{"formula": "CsKLi2TiSe4", "sg": "P2", "xc": "HSE", "average distance between K and its 14 nearest neighbours [Å]": 3.883, "average distance between Cs and its 14 nearest neighbours [Å]": 3.936}